r2SCAN+rVV10 predicts that orthorhombic RbGaF4 (Cmcm, orthorhombic) has an atomic volume of 15.5 Å3/atom.

MACE-MPA-0 (machine-learned potential) gives LuYTi2O6 (P4/mmm) an atomic volume of 11.7 Å3/atom.